First-principles data

r2SCAN predicts that tetragonal SrRu<sub>2</sub>Si<sub>2</sub> (I4/mmm) has a states at the Fermi level of 0.36 per eV per atom. r2SCAN+rVV10 predicts that monoclinic CuIn<sub>2</sub>Se<sub>4</sub> (C2/m) has a states at the Fermi level of 0.19 per eV per atom. r2SCAN gives orthorhombic LaYGe<sub>2</sub> (Pmc2<sub>1</sub>) a states at the Fermi level of 0.54 per eV per atom. r2SCAN predicts that monoclinic BaCa<sub>3</sub>Au<sub>2</sub> (C2/m) has a states at the Fermi level of 0.71 per eV per atom. r2SCAN predicts that orthorhombic Ca<sub>2</sub>LaS<sub>3</sub> (Immm) has a states at the Fermi level of 0.32 per eV per atom. r2SCAN gives monoclinic NiPt<sub>2</sub> (C2/m) a states at the Fermi level of 0.75 per eV per atom. r2SCAN predicts that orthorhombic Pd<sub>6</sub>AuAl<sub>2</sub> (Fmmm) has a states at the Fermi level of 0.35 per eV per atom. r2SCAN+rVV10 gives orthorhombic Ba<sub>6</sub>Ag<sub>2</sub>Zn (Fmmm) a states at the Fermi level of 0.97 per eV per atom.